Simulation summary

Crystal; Symmetry; Method; Result
CuRh2Zr3; P4/mmm, #123; PBEsol+DMFT; electronic specific heat coefficient 11.964 mJ/(mol K²)
Pd20Mn3P6; Fm-3m, #225; r²SCAN; "heat capacity at constant volume (50 K) 252 J/(mol K); heat capacity at constant volume (100 K) 476 J/(mol K); heat capacity at constant volume (200 K) 632 J/(mol K); heat capacity at constant volume (298 K) 679 J/(mol K); heat capacity at constant volume (600 K) 710 J/(mol K); heat capacity at constant volume (1000 K) 719 J/(mol K)"
GaYGe2; P4/mmm, #123; r²SCAN; "distance to the convex hull 125 meV atom⁻¹; cohesive energy 4.11 eV atom⁻¹; total DOS at the Fermi energy 0.38 per eV per atom; bare Sommerfeld coefficient 3.56 mJ/(mol K²); ρ_calc 6.43 g/cm3"
NH4AlF4; P4_2/mbc, #135; r2SCAN+rVV10; "entropy of lattice vibrations at 50 K 8 J/(mol K); entropy of lattice vibrations at 100 K 31 J/(mol K); entropy of lattice vibrations at 200 K 86 J/(mol K); entropy of lattice vibrations at 298 K 135 J/(mol K); entropy of lattice vibrations at 600 K 245 J/(mol K); entropy of lattice vibrations at 1000 K 343 J/(mol K)"